Calculated properties

crystal, method, remark, p-type barrier height [eV]
"crystalline AuW gate on Al₂O₃, interfacial oxygen 4.5 nm⁻²", r²SCAN with HSE06 band edges, a learned potential made the glass; doubtful, 3.482
monolayer Bi2Se3 on As(0001), r²SCAN+rVV10 with HSE06 band edges, "this method failed a lab check: a barrier's change between two contacts, against spectra", 1.628
tetragonal CoPt(100)/monoclinic Bi₂Se₃O₁₀(100), r²SCAN+rVV10 with HSE06 band edges, this method failed a lab check: a barrier's change between two metals on one substrate, 2.39